Within PBEsol, tetragonal ordered Hf0.75Zr0.25C in P4/mmm, no. 123 is found to have a density of states within about 0.2 eV of the Fermi energy of 0.145 states/eV per atom.
hexagonal CaSnZn in P6_3mc, no. 186 was studied in MS2, where its density of states within about 0.2 eV of the Fermi energy equals 0.124 states/eV per atom.
trigonal Co4Mo3Sn2 in P-3m1, no. 164 (applied [1-100]–[0001] shear of +1.12%) was studied in WC, where its density of states within about 0.2 eV of the Fermi energy equals 1.149 states/eV per atom, its spin polarisation of the electronic states near the Fermi level equals -30.38 % and its largest local magnetic moment (spin contribution) equals 1.345 μB.
A (11-20)-oriented surface of rhombohedral CGeSi6 in R3m, no. 160 (5.5 Å thick film) was studied in LDA (remark: doubtful), where its density of states within about 0.2 eV of the Fermi energy equals 0.288 states/eV per atom.
A (0001)-oriented surface of rhombohedral Mo3Ta4 in R-3m, no. 166 (19.6 Å thick film) was studied in PBEsol, where its density of states within about 0.2 eV of the Fermi energy equals 0.749 states/eV per atom.
Within r²SCAN, tetragonal AsCaLi in I4/mmm, no. 139 is found to have a density of states within about 0.2 eV of the Fermi energy of 0.083 states/eV per atom.
AgZnTe2 in I-42d (+3% uniaxial strain along [110]) was studied in vdW-DF3-opt1, where its density of states within about 0.2 eV of the Fermi energy equals 0.651 states/eV per atom.
Cu2Ge3Se5 in R-3m was studied in r²SCAN, where its density of states within about 0.2 eV of the Fermi energy equals 0.265 states/eV per atom.
Within r2SCAN+SOC, a (110)-oriented surface of tetragonal AlMgPt2 in P4/mmm, no. 123 (10.2 Å thick film) is found to have a density of states within about 0.2 eV of the Fermi energy of 0.365 states/eV per atom.
Within LDA, tetragonal AuCu2Li in I-4m2, no. 119 (+2.4% biaxial strain in (110), no Poisson relaxation) is found to have a density of states within about 0.2 eV of the Fermi energy of 0.272 states/eV per atom and a Fermi-surface average of vF of 9.603 10⁵ m/s.
Within PBEsol, orthorhombic CoPdSi2 in Pmc2_1, no. 26 (at the lattice parameters of IrPdSi2) is found to have a density of states within about 0.2 eV of the Fermi energy of 0.304 states/eV per atom.
tetragonal MoN3VZr in I4mm, no. 107 (at the lattice parameters of ZrTiMoN3) was studied in SCAN (remark: doubtful: the cells may be in different spin or electronic states, so their differences needn't come from the stated change), where its density of states within about 0.2 eV of the Fermi energy equals 0.417 states/eV per atom.
Within HSE06, a (11-20)-oriented surface of rhombohedral PScSeZr in R3m, no. 160 (7.3 Å thick film) is found to have a density of states within about 0.2 eV of the Fermi energy of 0.382 states/eV per atom.
Within vdW-DF-C09, Nb (applied [110]–[001] shear of +1.8%) is found to have a density of states within about 0.2 eV of the Fermi energy of 1.539 states/eV per atom and a Fermi-surface average of vF of 5.578 10⁵ m/s.
Within HSE06, tetragonal CrHf2Pt in P4/mmm, no. 123 is found to have a density of states within about 0.2 eV of the Fermi energy of 0.566 states/eV per atom, a spin polarisation of the electronic states near the Fermi level of -48.35 % and a largest local magnetic moment (spin contribution) of 2.067 μB.
Within PBEsol, Au4SrAs2 in R-3m is found to have a density of states within about 0.2 eV of the Fermi energy of 0.230 states/eV per atom.